crystal  symmetry  theory  remark  M_tot per f.u. [Bohr magnetons]
BaPtZn4  P-6m2, no. 187  r2SCAN+rVV10  -  0.00
InSbO4  I41md, no. 109  r2SCAN+rVV10  -  0.00
MgGeV2O8  C2/m, no. 12  HSE06  -  0.00
Sc6ReO12  R-3, no. 148  r²SCAN  -  0.00
Ce2Li3Ag  R-3m, no. 166  WC  another spin order may be lower  2.23
ScMgZr2Tc8  P3m1, no. 156  r²SCAN  -  0.00
FeAlTeO6  P-31c, no. 163  r2SCAN+U  -  0.00
La2O2Se  I4/mmm  r2SCAN+rVV10  -  0.00
Ti3Ni2Si3  Cmcm  r²SCAN  -  0.00
Gd2Fe17C  C2/m, no. 12  PBE+U  another spin order may be lower  23.46
MnPdTi2O6  R3, no. 146  PBE  another spin order may be lower  4.85
HgMn6S7  I-4m2, no. 119  PBEsol  another spin order may be lower  28.89